DFT results

intermetallic LaNiRu2Ga4 in No. 166; r2SCAN meta-GGA; width of hyperbolic range: 0.00 eV; mean interband ε2 from 800 to 2500 nm: 31